Simulation summary

Formula, Space group, Method, Remark, Result
Ni₆RhZn, P4/mmm, r2SCAN, -, total magnetic moment per atom 0.60 Bohr magnetons per atom
LaAu7Ga5, Imm2, r2SCAN, -, interband contribution to ε2 at 3 eV 9.4; interband contribution to ε2 at 5 eV 6.1
InVF4, C2/c, r²SCAN+U, -, E_f -2.76 eV atom⁻¹
Sr₂Au₄Zn₃Ga, P4̄m2, r2SCAN, -, interband contribution to ε2 at 3 eV 5.4; interband contribution to ε2 at 5 eV 4.8
β′-TaRu(101)/orthorhombic K₂PtS₂(011) junction, -, r²SCAN+rVV10, this method failed a lab check: work of separation, work of separation W_sep 0.95 J/m²
ZrAu₆Al, C2/m, r2SCAN, -, "bare intraband plasma frequency ħω_p 4.02 eV; minimum principal-axis bare plasma energy ħω_p,min 3.22 eV; lowest bulk plasmon energy 11.48 eV; quasi-static Q_LSPR (−ε1/ε2) at 633 nm 0.29; solar absorptance αs (opaque) 38 %; luminous transmittance T_lum for a 10 nm thin film 21 %"
Rb₂U₂HfSe₆, C2/m, r²SCAN+rVV10 shifted to the HSE06 gap, -, "theoretical absorption onset relative to the band gap 0.03 eV; E_onset (direct absorption, α = 10/μm) 1.14 eV; ideal solar cell efficiency for a 0.5 μm thick absorber with direct absorption only 30.0 %"
Y3HfCo8, R3m, r2SCAN, -, total magnetic moment per atom 0.68 Bohr magnetons per atom